{"compound": "monoclinic C10H10Br4Cl2CuN2", "space_group": "C2/c", "method": "r2SCAN+rVV10", "energy above hull [meV/atom]": 201, "cohesive energy [eV/atom]": 4.41, "density [g/cm³]": 2.41}
{"compound": "tetragonal Mn2AlGe", "space_group": "I4mm", "system": "+2% [110] uniaxial strain", "method": "HSEsol", "mean Fermi velocity [10⁵ m/s]": 3.725, "energy relative to the unstrained cell [meV/atom]": 4.903, "uniaxial stress, positive in tension [GPa]": 6.115}
{"compound": "TlP5", "space_group": "Pmc21", "method": "r²SCAN", "energy above hull [meV/atom]": 0.0, "cohesive energy [eV/atom]": 3.23, "density [g/cm³]": 4.18, "formation energy with spin-orbit coupling [eV/atom]": -0.041}
{"compound": "tetragonal MgRuSbO6", "space_group": "P42nm", "method": "r2SCAN shifted to the HSE06 gap", "calculated onset above band gap [eV]": 0.22, "onset of direct absorption at 10 per μm [eV]": 2.82, "direct absorption at 589 nm [per μm]": 0.74, "efficiency of an ideal solar cell 0.5 μm thick by direct absorption [%]": 16.4}